ReMoS4 in No. 38; optB88-vdW; cell volume (Z = 2): 219.2 Å³
Ti2TaNbMo2Si12 in No. 5; GGA-PBEsol; cell volume (36 atoms): 496.5 Å³
Lu3Al2B3O12 in Ia-3d; r²SCAN; cell volume (160 atoms): 1438 Å³; volume per atom: 8.990 Å³
Mg2Hg3Se5 in No. 44; SevenNet-l3i5 (machine-learned potential); cell volume: 588.6 Å³; number of formula units Z: 2
ZrNi2As2 in No. 164; r2SCAN+rVV10; cell volume: 79.52 Å³; number of formula units Z: 1
B8 AlAs; rSCAN; cell volume: 72.03 Å³; number of atoms in the cell: 4
Ti6MoCo5 in No. 71; GGA-PBEsol; cell volume: 312.7 Å³; number of atoms in the cell: 24
LuVN2 in No. 194; HSE; cell volume: 83.89 Å³; number of formula units Z: 2
PbLaBiZrO6 in No. 146; vdW-DF2; cell volume (hexagonal axes): 522.6 Å³; number of formula units Z: 3
Cu2HgPbSSe3 in No. 8; HSE; cell volume (Z = 2): 395.6 Å³
Sr2FePtSn6 in No. 38; SevenNet-0 (machine-learned potential); cell volume: 523.8 Å³; number of formula units Z: 2; volume per atom: 26.19 Å³
lonsdaleite (C) in P63/mmc; GGA-PBE; cell volume: 22.87 Å³; number of atoms in the cell: 4
Zr2N in No. 58; r²SCAN; cell volume: 96.83 Å³; number of atoms in the cell: 6; volume per atom: 16.14 Å³
wilkmanite (Ni3Se4) in C2/m; HSE; cell volume: 230.1 Å³; number of atoms in the cell: 14; volume per atom: 16.44 Å³
KNa2P in No. 225; HSE12; cell volume: 369.7 Å³; number of atoms in the cell: 16; volume per atom: 23.11 Å³
Sr3NbN3 in No. 63; r²SCAN; cell volume: 564.4 Å³; number of formula units Z: 4; volume per atom: 20.16 Å³
YSc2HfN4 in No. 10; r²SCAN; cell volume (Z = 1): 97.36 Å³; volume per atom: 12.17 Å³
NpSi2 in No. 141; GGA-PBEsol; cell volume (12 atoms): 211.3 Å³; volume per atom: 17.61 Å³
ZnSnO2 in No. 129; r2SCAN+rVV10; cell volume (8 atoms): 115.5 Å³
NbMoRuNi in No. 216; GGA-PBEsol; cell volume (16 atoms): 226.5 Å³
Y4MgPd in No. 216; r²SCAN; cell volume (Z = 16): 2681 Å³
TiTaW2 in No. 123; GGA-PBEsol; cell volume: 64.10 Å³; number of formula units Z: 1; volume per atom: 16.03 Å³
Pt2ThS4 in No. 88; r²SCAN; cell volume: 568.4 Å³; number of formula units Z: 4; volume per atom: 20.30 Å³
Mo6NiZn3N2 in P21; r²SCAN; cell volume: 914.4 Å³; number of formula units Z: 6
PbSnO3 in No. 99; DFT-LDA; cell volume (5 atoms): 66.33 Å³
Co2OSeI2 in No. 25; rev-vdW-DF2; cell volume (6 atoms): 123.1 Å³
Nb2FeCo3 in No. 194; GGA-PBE; cell volume: 154.7 Å³; number of atoms in the cell: 12; volume per atom: 12.89 Å³
GdNbSiN4 in No. 14; r2SCAN+rVV10; cell volume (28 atoms): 335.4 Å³
ScHf4Ti in Amm2; GGA-PBEsol; cell volume (12 atoms): 251.0 Å³
Hf2Sn3O10 in No. 65; GGA-PBE; cell volume: 763.3 Å³; number of atoms in the cell: 60; volume per atom: 12.72 Å³
Bi2O2BrCl in No. 74; r2SCAN+D3(BJ); cell volume: 476.7 Å³; number of formula units Z: 4
YbRhCu in No. 74; r²SCAN; cell volume (Z = 4): 199.0 Å³